DFT results

According to r²SCAN+rVV10, beryllium diboride (space group F$\bar{4}$3m) has a theoretical energy gap of 1.01 eV.
According to r2SCAN, CN$_2$Ti$_3$ (space group P6$_3$/mmc) has an average volume per atom of 9.8 Å3/atom.
According to WC, GaIn$_2$ (space group Fm$\bar{3}$m) (remark: doubtful) has an average v$_F$ of 11.20 10⁵ m/s.
At the r2SCAN level, BaFeLaMnO$_6$ (space group I$\bar{4}$) shows a formation enthalpy of -2.67 eV atom⁻¹.
According to r2SCAN, EuFI (space group P4/nmm) has a formation enthalpy of -3.04 eV atom⁻¹.
According to r2SCAN, BBe$_2$BrO$_3$ (space group R$\bar{3}$c) has a density of 2.77 g/cc, a decomposition energy (negative if stable) of -66 meV atom⁻¹ and a cohesive energy (E$_{coh}$) of 5.88 eV atom⁻¹.
At the r²SCAN+rVV10 level, Cs$_2$Se$_6$Zr$_3$ (space group Cm) shows a transport spin polarization (negative if minority spins dominate) of 0.0 %, an RMS Fermi velocity v$_F$,rms of 4.79 10⁵ m/s, a minimum plasma energy ħω_p over all directions of 0.15 eV, a ρλ product of 29.7 10⁻¹⁶ Ω m², a ρ$_{0λ}$ along the optimal transport axis of 19.8 10⁻¹⁶ Ω m² and a largest plasma energy ħω_p along any direction of 3.47 eV.
At the r2SCAN level, NaO$_8$Rb$_3$W$_2$ (space group P$\bar{3}$m1) shows a total magnetic moment per atom of 0.00 μ_B/atom.
According to PBEsol+U+V, CrO(OH) (space group R3m) has a d-orbital contribution to the valence band maximum from PBEsol+U+V of 23 %, a mean Hubbard parameter U from linear-response calculations of 6.39 eV and an average metal–ligand intersite Hubbard V from linear response of 0.96 eV.
According to PBEsol, ordered Zr$_{0.5}$Ti$_{0.5}$N (space group P4/nmm) (superlattice with a 2 + 2 repeat) has a near-Fermi-level density of states (DOS, window half-width ≈ 0.4 eV) of 0.382 states/eV per atom.
According to PBEsol, Cu$_3$Pt$_2$ (space group P$\bar{3}$m1) has a formation enthalpy of 0.15 eV atom⁻¹.
At the r²SCAN+rVV10 level, monoclinic terbium oxyhydroxide (remark: 4f moments left out) shows a total magnetic moment per atom of 0.00 μ_B/atom.
At the r2SCAN level, H$_2$O$_4$RbTa (space group Ama2) shows a density of 5.07 g/cc, a decomposition energy (negative if stable) of 51 meV atom⁻¹ and a cohesive energy (E$_{coh}$) of 5.22 eV atom⁻¹.
According to r2SCAN, CMg$_6$SiTa$_2$ (space group P3m1) has a formation enthalpy of -0.14 eV atom⁻¹.
At the r2SCAN level, LiCaSb (space group P-62m) shows a total magnetic moment per atom of 0.00 μ_B/atom.
At the r²SCAN+rVV10 level, cesium platinide (space group P4/nmm) shows a theoretical smallest valence-to-conduction band separation at the same k-point of 1.84 eV.